crystal  symmetry  functional  result
CaAg3In2  C2/m, no. 12  r2SCAN  elastic constant (C46) -7.7 GPa
C10H12CuN8S2  P21/c, no. 14  r2SCAN+rVV10  elastic constant (C46) -1.2 GPa
NiP2Se6  C2, no. 5  r2SCAN+rVV10 and r2SCAN  elastic constant (C46) -0.4 GPa
ordered Cd0.75Zn0.25Se  P-43m, no. 215  r2SCAN+rVV10 and r2SCAN  elastic constant (C11) 70.4 GPa; elastic constant (C12) 50.7 GPa; elastic constant (C44) 24.9 GPa
LaMnN3  P-1, no. 2  r2SCAN  elastic constant (C24) -8.7 GPa; elastic constant (C25) 1.7 GPa; elastic constant (C26) -29.6 GPa; elastic constant (C34) -6.9 GPa; elastic constant (C35) -17.8 GPa; elastic constant (C36) -4.2 GPa
Cr2FeIrN  Pmm2, no. 25  r2SCAN  elastic constant (C44) 101 GPa; elastic constant (C55) 85.3 GPa; elastic constant (C66) 113 GPa
Mn2CoZn  P4mm, no. 99  r2SCAN  elastic constant (C11) 161 GPa; elastic constant (C12) 95.4 GPa; elastic constant (C13) 82.7 GPa; elastic constant (C33) 145 GPa; elastic constant (C44) 102 GPa; elastic constant (C66) 125 GPa
CaSi2B2O8  P-1, no. 2  r2SCAN  elastic constant (C44) 126 GPa; elastic constant (C55) 127 GPa; elastic constant (C66) 167 GPa; elastic constant (C14) -28.6 GPa; elastic constant (C15) -29.1 GPa; elastic constant (C16) 18.2 GPa